Simulation summary

DFT (r2SCAN) predicts that CuAl2-type NiTa₂ (remark: without LO-TO splitting) has a top zone-centre optical mode of 345 1/cm. r2SCAN+rVV10 gives CsZnSnCl5 (C2/c) a zz component of the Cs electric-field-gradient tensor in its principal axis system of 6.90 ×10²¹ V/m², an EFG asymmetry (Cs) of 0.56, a Cs NQCC (absolute value) of 0.573 MHz, a Cs NQR frequency ν_NQR (highest line) of 0.119 MHz, a zz component of the Zn electric-field-gradient tensor in its principal axis system of -1.36 ×10²¹ V/m² and an EFG asymmetry (Zn) of 0.41. PBEsol+DMFT at 600 K with a fixed double counting predicts that L10 FeNi (P4/mmm) has a proportion of states on the magnetic ions at the poorer edge of the DMFT band gap, defined as 0 if the gap is absent or set by a broad band of 0.00 % and an average long-lived magnetic moment of the Fe atoms from DMFT of 2.19 μ_B. r2SCAN+rVV10 gives Ba2Sn2Sb2As (C2/m) a reflectance dip wavelength of 620 nm and a R_min at the reflectivity dip of 39 %. HSE06 with spin–orbit coupling predicts that electron carriers in stannite Cu₂HgS₄Sn has a maximum S²σ/τ at 300 K of 1.3 ×10¹⁰ W/(m K² s), a maximum S²σ/τ at 600 K of 3.6 ×10¹⁰ W/(m K² s) and a maximum S²σ/τ at 900 K of 7.3 ×10¹⁰ W/(m K² s). r2SCAN+rVV10 predicts that C₁₃H₉ClO₂ (P1̄) has an average electron effective mass of 7.20 m0. r2SCAN+U predicts that O₇P₂RbTi (P2₁/c) has an O 2p orbital occupancy per atom of 4.9 and a band center ε_2p − E_VBM of occupied O states of -5.15 eV. hybrid DFT (HSE06) gives C₁₄H₁₀O₅ (C2/c) a calculated min. direct gap of 3.96 eV and a calculated band gap with SOC of 3.89 eV. MPB, on r2SCAN with the gap of HSE06 predicts that magnesium tantalate (P4₂/mnm) has a minimum pitch between two waveguides at 633 nm of 947 nm. DFT-LDA predicts that Co₃S₄V (P4̄3m) (remark: without LO-TO splitting) has a top zone-centre optical mode of 488 1/cm. DFT (r2SCAN) gives AuCuGa₂Zr₂ (P3m1) a reflectance at 450 nm of 49 %, a reflectance at 550 nm of 52 %, a reflectance at 633 nm of 53 % and a reflectance at 650 nm of 53 %. DFT (r2SCAN) gives FO₄PTi (C2/c) a volume per atom of 12.0 Å³ per atom. r2SCAN+rVV10 predicts that K₂SO₄(100) on top of SnO₂(101) has a work of separation W_sep of 0.563 J/m^2, a minimum atom–atom distance between film and substrate of 2.09 Å and a dipole-induced potential shift at the interface of -1.20 eV. r2SCAN+rVV10 gives HgSe₃Zn₂ (Imm2) a heat of formation of -0.62 eV/atom. MACE-MPA-0 (machine-learned potential) gives CaMgSe₄Zn₂ (P1) a bulk modulus K of 31 GPa. r2SCAN+SOC gives P₂PrRu₂ (I4/mmm) a density of states within about 0.4 eV of the Fermi energy of 0.660 states/eV per atom, a largest atomic spin magnetic moment of 1.980 μ_B and a largest single-atom μ_orb (magnitude) of 0.445 μ_B.